Simulation summary

Li4AgCl5 (space group R-3m, no. 166) by LDA => cell volume V (hexagonal axes) 485.8 Å³, number of formula units Z 3
AcCdTl (space group P6_3mc, no. 186) by GGA-PBE => volume of the conventional unit cell (Z = 2) 188.7 Å³